DFT results

Ti3Ba3H2O7 [P4/mmm, #123], double counting: fixed, bands: r2scan, kelvin: 600; r2SCAN+DMFT at 600 K with a fixed double counting (remark: with mostly assumed scattering); paramagnet's electronic thermal conductivity at 600 K by DMFT: 5.2 W/(m K)